DFT results

At the DFT-PBEsol level, a selenium dopant on a nitrogen site (SeN) in antiperovskite tetracobalt nitride (1 in 8) (remark: doubtful: a label or description may not fit the structure that was computed) shows a ΔE_sub of 3.08 eV.
According to r2SCAN+rVV10, Ba₂RuIrGe₂ (P-4m2, no. 115) has an imaginary part of the dielectric constant due to interband transitions at 0.5 eV of 3.6, an imaginary part of the dielectric constant due to interband transitions at 0.75 eV of 5.3, an imaginary part of the dielectric constant due to interband transitions at 1 eV of 21, an imaginary part of the dielectric constant due to interband transitions at 1.25 eV of 24, an imaginary part of the dielectric constant due to interband transitions at 1.5 eV of 20 and an imaginary part of the dielectric constant due to interband transitions at 2 eV of 9.6.
According to r2SCAN+D3(BJ), a neutral aluminum vacancy (VAl) (site 2 of 2) in ordered Al₂Zr₀.₅Ti₀.₅O₅ (Amm2, no. 38) (48-atom cell) has a total spin magnetic moment of the cell of 3 μ_B and a maximum atom-resolved spin moment of 0.713 μ_B.
At the DFT-r2SCAN level, Y₂Pt₃CuAl₄ (P-4m2, no. 115) shows an Y 4d orbital occupancy per atom of 1.9, an occupied Y 4d band center relative to the Fermi level of -2.51 eV, a Pt 5d orbital occupancy per atom of 9.1, an occupied Pt 5d band center relative to the Fermi level of -3.97 eV, a Cu 3d orbital occupancy per atom of 9.7 and an occupied Cu 3d band center relative to the Fermi level of -3.36 eV.
According to r2SCAN+rVV10, LiInSe2 (Pna21) has a Li–Se nearest-neighbor distance of 2.53 angstrom and an In–Se nearest-neighbor distance of 2.58 angstrom.
At the DFT-r2SCAN level, CaAs₂ (Cmcm, no. 63) shows an imaginary part of the dielectric constant due to interband transitions at 0.5 eV of 27, an imaginary part of the dielectric constant due to interband transitions at 0.75 eV of 24, an imaginary part of the dielectric constant due to interband transitions at 1 eV of 18, an imaginary part of the dielectric constant due to interband transitions at 1.25 eV of 13, an imaginary part of the dielectric constant due to interband transitions at 1.5 eV of 13 and an imaginary part of the dielectric constant due to interband transitions at 2 eV of 7.2.
According to r2SCAN+rVV10, C₄H₁₀N₈NiS₂ (C2/c, no. 15) has a size of the S NMR quadrupolar coupling CQ of 36.3 MHz and a highest-frequency S NQR line of 18.6 MHz.
At the DFT-PBEsol level, CsMgBiBr6 (P312) shows a softest optical mode frequency at q = 0 (negative if unstable) of 25.83 cm-1.
At the DFT-r2SCAN level, ZrSiS₄ (I4₁/amd, no. 141) (at 4 GPa) shows a V/N of 20.4 Å³ per atom.
At the optB86b-vdW level, ICl (Cmcm) (remark: doubtful: it relaxed to a cell whose proportions differ from the given one's by over 8%) shows a softest optical mode frequency at q = 0 (negative if unstable) of 52.58 cm-1.
At the r2SCAN+rVV10 level, UBr₄F (I4/m, no. 87) shows a calculated smallest direct gap of 1.58 eV and a calculated Eg (with SOC) of 1.21 eV.
At the DFT-r2SCAN level, the (100) surface of Rb2KBiF6 (Fm-3m) (ending in half a plane of Rb over F, from the bulk band edges) shows a surface ionization potential (IP) of 5.19 eV.
According to linear response in r2SCAN, Ti₂CO (R-3m, no. 166) (spin-orbit: if heavy) has a λep of 0.44.
At the MACE-MPA-0 (machine-learned potential) level, MnFeCoSn (Pmmm, no. 47) (on the lattice of MnCoRuSn) shows a softest optical mode frequency at q = 0 (negative if unstable) of 106.8 cm-1.
According to r2SCAN+U, AgCoF₃ (R-3c, no. 167) has an average phonon frequency of the Ag atoms of 78 cm-1, an average phonon frequency of the Co atoms of 219 cm-1 and an average phonon frequency of the F atoms of 253 cm-1.
At the DFT-r2SCAN level, HfTi₂O₆ (C2/m, no. 12) (remark: has imaginary modes) shows a largest imaginary phonon frequency of -145 cm-1, a frequency of the highest phonon mode of 888 cm-1 and a highest zone-center longitudinal optical phonon frequency of 875 cm-1.
At the r2SCAN+rVV10 level, NaBeSb (P6₃/mmc, no. 194) shows a B0 of 38 GPa.
According to r2SCAN+rVV10 and r2SCAN, Ag2CdSnS4 (Pc) (remark: signs depend on the cell's orientation) has a d31 of 0.5 pC/N, a d32 of -1.2 pC/N, a d33 of 0.4 pC/N and a d35 of -18.5 pC/N.
At the DFT-PBEsol level, LiLuTe₂ (R-3m, no. 166) shows a static dielectric constant ε0 of 20.0.
At the DFT-r2SCAN level, TiVCP (P-6m2, no. 187) shows a resistivity × MFP, worst axis of 35.0 ×10⁻¹⁶ Ω m².
According to DFT-PBEsol, Ag₆AlSn₃ (Cm, no. 8) (on the lattice of Ag6AlGa3) has a mean NN distance of 2.741 angstrom and a Sn-site bond length averaged over the 12 nearest neighbours of 2.896 angstrom.
At the DFT-r2SCAN level, Sr₃TbRhO₆ (R-3c, no. 167) (remark: 4f levels left out) shows an E above hull of 0.0 meV/atom and a calculated density of 6.57 g cm⁻³.
According to DFT-r2SCAN, Sr₂MgCu₃Ga₄ (P-4m2, no. 115) has an imaginary part of the dielectric constant due to interband transitions at 0.5 eV of 71, an imaginary part of the dielectric constant due to interband transitions at 0.75 eV of 40, an imaginary part of the dielectric constant due to interband transitions at 1 eV of 27, an imaginary part of the dielectric constant due to interband transitions at 1.25 eV of 20, an imaginary part of the dielectric constant due to interband transitions at 1.5 eV of 22 and an imaginary part of the dielectric constant due to interband transitions at 2 eV of 11.
According to DFT-r2SCAN, LuNi2Si2 (I4/mmm) has a Si 3p orbital occupancy per atom of 3.1 and an occupied Si 3p band center relative to the Fermi level of -3.91 eV.